## Au2AgAl in Imm2
r²SCAN results
states at the Fermi level: 0.22 per eV per atom

## BaMgSnTe3 in P21/m
r2SCAN+rVV10 results
elastic constant (C46): -1.8 GPa

## Ba2LaTaO6 in P21/c, Mg on La's site
r2SCAN with HSE06 band edges results
emission width at 300 K (electron capture at charge 0): 0.67 eV

## KSbSe2 in P-1
optB86b-vdW results
energy of formation: -0.71 eV/atom

## La2W2O9 in P-1, As(W) defect (5-fold site), 1 out of 4
GGA-PBEsol results
net spin moment of the cell: 1 μB
largest spin moment on one atom: 0.377 μB

## SrEuCl2F2 in P4mm
r2SCAN shifted to the HSE06 gap results
refractive index at 589 nm (across c): 1.74
refractive index at 589 nm (along c): 1.71

## Tm2RuSn2 in C2/m
Meep, on r2SCAN+rVV10 results
wire-grid extinction ratio at 193 nm: 20.6 dB
wire-grid transmittance at 193 nm: 30 %

## Sc6BSe5 in C2/m
r²SCAN results
calculated band gap: 0.00 eV

## Ca2Au6GeSi in Pmmn
r²SCAN results
resistivity times mean free path along worst axis: 29.3 ×10⁻¹⁶ Ω m²

## Zr3C2O in C2/m, (010) face, 9.8 Å thick film
r²SCAN results
mean distance to the nearest neighbour: 2.237 Å
distance between the film's outermost nuclei: 8.214 Å
shortest distance between two atoms: 2.193 Å

## MgCdZn2Te4 in I-4m2
MACE-MPA-0 (machine-learned potential) results
volume: 26.1 Å³/atom

## NaSr3TaO6 in R-3c, holes
HSE06 with spin–orbit coupling results
Seebeck coefficient at 300 K (doping 1e+18 per cm³): 736 μV/K
Seebeck coefficient at 300 K (doping 1e+19 per cm³): 538 μV/K
Seebeck coefficient at 300 K (doping 1e+20 per cm³): 340 μV/K
Seebeck coefficient at 300 K (doping 1e+21 per cm³): 150 μV/K